DFT results

formula & space group & method & remark & total spin moment [μB/formula unit] \\
\hline
InO (indium(II) oxide) & Pbca & HSE06 & - & 0.00 \\
RuSm$_{6}$O$_{12}$ & R$\bar{3}$ & r2SCAN & 4f moments left out; the magnetic order is undecided & 2.00 \\
U$_{3}$Tl$_{3}$LiS$_{8}$ & R$\bar{3}$m & r2SCAN+rVV10 & - & 0.00 \\
PbPtGd$_{4}$ & F$\bar{4}$3m & PBE+U & another spin order may be lower & 30.22 \\
Co$_{2}$YB$_{2}$ & I4/mmm & r2SCAN & - & 0.00 \\
B2 ZrCo & Pm-3m & HSEsol & - & 1.0 \\
MnAl2O4 spinel & Fd-3m & revTPSS & in its own antiferromagnetic order & 0.00 \\
Fe$_{6}$LiSiGe$_{3}$ & R3m & PW91 & another spin order may be lower & 8.96 \\
BaFe2ZrO6 & P4/mmm & PBEsol & another spin order may be lower & 4.97 \\
Sn$_{15}$CH$_{64}$ & P1 & rev-vdW-DF2 & - & 0.00 \\
Fe2F9 & R32 & r2SCAN+U & the magnetic order is undecided & 7.00 \\
CrBiCl$_{6}$ & C2 & LAK & other calculations of this phase find no net moment & 3.00 \\
CsNbCl6 & R-3 & r2SCAN+rVV10 & - & 0.00 \\
Ni3MoO6 & R3 & r2SCAN & - & 0.00 \\
GaCu$_{4}$Lu & F$\bar{4}$3m & r2SCAN & - & 0.00 \\
FeNi$_{2}$Te$_{3}$ & P2$_{1}$/m & r2SCAN+rVV10 & - & 2.72 \\